Computed values

ordered Hf₀.₅Zr₀.₅O₂ (Cmmm)
functional: GGA-PBEsol
lowest optical phonon frequency at Γ (imaginary shown as negative): 109.8 cm^-1
isotropic average of the lattice thermal conductivity tensor at room temperature: 19.38 W/(m·K)
Tr(κL)/3 at room temperature with zero isotopic mass variance: 19.56 W/(m·K)

Sc₃SeTe₂ (Immm)
functional: HSE
lowest optical phonon frequency at Γ (imaginary shown as negative): 53.75 cm^-1

Te₂Se (P6₃mc)
functional: CHGNet 0.3.0+D3(BJ) (machine-learned potential)
remark: doubtful: it relaxed to a cell whose proportions differ from the given one's by over 8%
lowest optical phonon frequency at Γ (imaginary shown as negative): -48.65 cm^-1

hafnium zinc nitride Hf₂ZnN (P6₃/mmc), under an applied pressure of 3 GPa
functional: r²SCAN
lowest optical phonon frequency at Γ (imaginary shown as negative): 49.29 cm^-1

hafnium cobalt nickel silicide HfCoNiSi₃ (R3m), biaxially strained by -1% in the (0001) plane
functional: GGA-PBEsol
lowest optical phonon frequency at Γ (imaginary shown as negative): 118.2 cm^-1

A15 Cr₃Pt (Pm-3n), under an applied pressure of 1.5 GPa
functional: PET-MAD-S 1.6 (machine-learned potential)
lowest optical phonon frequency at Γ (imaginary shown as negative): 36.09 cm^-1

Hf-Nb compound HfNb (Fd-3m)
functional: GGA-PBEsol
lowest optical phonon frequency at Γ (imaginary shown as negative): 68.31 cm^-1

KAg₂PSe₄ (I-42m), same cell size and shape as KAg₂PS₄
functional: r²SCAN
lowest optical phonon frequency at Γ (imaginary shown as negative): -47.78 cm^-1

TaNb2Cr2Mo (Cmmm), +2.4% biaxial strain in the (010) plane
functional: HSE12
lowest optical phonon frequency at Γ (imaginary shown as negative): 75.83 cm^-1

Cd₃Ga₃Bi₃SeS₂ (Cm)
functional: r²SCAN
lowest optical phonon frequency at Γ (imaginary shown as negative): 36.70 cm^-1

beryllium cadmium telluride BeCd₃Te₄ (P3m1)
functional: GGA-PBEsol
lowest optical phonon frequency at Γ (imaginary shown as negative): 23.33 cm^-1

NaBrF2 (P63/mmc)
functional: LDA
lowest optical phonon frequency at Γ (imaginary shown as negative): -48.01 cm^-1